Simulation summary

With AFQMC on cohesion (with the RPA's size correction), we obtain for Cs₂LiTlF₆ in Fm3̄m, no. 225 an E_coh (AFQMC) of 3.731 eV atom⁻¹ and a fraction of the cohesive energy due to electron correlation of 35 %.

With AFQMC on cohesion (with the RPA's size correction), we obtain for Al₂ZrO₅ in Cmcm, no. 63 an E_coh (AFQMC) of 6.76 eV atom⁻¹ and a fraction of the cohesive energy due to electron correlation of 30 %.